According to PBEsol, Cu2ScMg (space group #194) has a volume of the conventional unit cell of 129.9 Å³, a number of atoms in the cell of 8 and a volume per atom of 16.24 Å³.
At the r2SCAN level, Ga5CoY (space group #123) shows a unit cell volume (Z = 1) of 118.5 Å³.
At the r2SCAN level, Ti6Zr4KCs7Ge6O35Te (space group #1) shows a unit cell volume (Z = 1) of 1057 Å³.
According to r2SCAN, Zn2Li10O7 (space group #119) has a cell volume V (38 atoms) of 333.3 Å³ and a volume per atom of 8.770 Å³.
At the r2SCAN level, Sn8Au6Ba (space group #148) shows a unit cell volume (hexagonal axes, Z = 3) of 1206 Å³.
According to r2SCAN, L12 Pt3Ti (space group #221) has a unit-cell volume (Z = 1) of 60.28 Å³.
At the PBE level, Zr2Sr2OSe5 (space group #38) shows a unit cell volume (20 atoms) of 546.8 Å³.
At the SevenNet-0 (machine-learned potential) level, In3PAsSb (space group #44) shows a cell volume of 367.1 Å³ and a number of atoms in the cell of 12.